monoclinic HfTeSe4 (P2/m, No. 10) by HSE06+D3 => formation energy per atom -0.74 eV per atom
C4H6N4O4 (P-1) by r2SCAN+rVV10 => 2p orbital population per N atom (occupied states) 3.3, occupied N 2p band center relative to the valence band maximum -6.50 eV